{"formula": "orthorhombic B₂CoFeNi₂", "sg": "No. 42", "xc": "rVV10", "conventional cell volume [Å³]": 214.0, "number of formula units Z": 4}
{"formula": "LuZrSi2", "sg": "Amm2", "xc": "r2SCAN+D3(BJ)", "conventional cell volume (Z = 2) [Å³]": 146.6}
{"formula": "monoclinic Lu₂MgO₆Ti", "sg": "No. 8", "xc": "r2SCANh", "unit cell volume [Å³]": 726.6, "number of formula units Z": 6, "volume per atom [Å³]": 12.11}
{"formula": "tetragonal CuHf₄Zn", "sg": "No. 123", "xc": "r2SCAN+SOC", "cell volume [Å³]": 113.9, "number of formula units Z": 1}
{"formula": "orthorhombic copper germanium telluride", "sg": "No. 71", "xc": "GGA-PBEsol", "volume of the conventional unit cell (12 atoms) [Å³]": 255.7}
{"formula": "PtAuAg2", "sg": "P4mm", "xc": "GGA-PBEsol", "cell volume [Å³]": 64.87, "number of formula units Z": 1, "volume per atom [Å³]": 16.22}
{"formula": "Al5PSb4", "sg": "R3m", "xc": "GGA-PBEsol", "unit cell volume (hexagonal axes) [Å³]": 823.3, "number of formula units Z": 3}
{"formula": "hexagonal Au₂MoS₄", "sg": "No. 194", "xc": "r2SCAN+rVV10", "unit cell volume [Å³]": 266.7, "number of atoms in the cell": 14, "volume per atom [Å³]": 19.05}
{"formula": "monoclinic AgLaMgP₂", "sg": "No. 8", "xc": "GGA-PBEsol", "volume of the unit cell [Å³]": 213.3, "number of atoms in the cell": 10, "volume per atom [Å³]": 21.33}
{"formula": "monoclinic SbTe₂Y₃", "sg": "No. 12", "xc": "r2SCAN+rVV10", "unit cell volume [Å³]": 701.0, "number of atoms in the cell": 24, "volume per atom [Å³]": 29.21}
{"formula": "Zr2NiCu", "sg": "Pm", "xc": "r²SCAN", "unit-cell volume (Z = 1) [Å³]": 68.08, "volume per atom [Å³]": 17.02}
{"formula": "MnHfO3", "sg": "R-3", "xc": "r2SCAN+U", "volume of the conventional unit cell (hexagonal axes) [Å³]": 366.3, "number of formula units Z": 6}
{"formula": "tetragonal CdGaIr₂", "sg": "No. 123", "xc": "mBEEF", "unit cell volume [Å³]": 59.65, "number of formula units Z": 1}
{"formula": "monoclinic cobalt phosphorus trisulfide", "sg": "No. 12", "xc": "PBE+U", "volume of the unit cell (Z = 4) [Å³]": 456.4}
{"formula": "orthorhombic CuF₇Sb", "sg": "No. 74", "xc": "r²SCAN", "volume of the unit cell [Å³]": 563.8, "number of formula units Z": 4}
{"formula": "monoclinic Ba₂Bi₃Ca₂", "sg": "No. 12", "xc": "r2SCAN+rVV10", "unit-cell volume [Å³]": 1125, "number of atoms in the cell": 28, "volume per atom [Å³]": 40.18}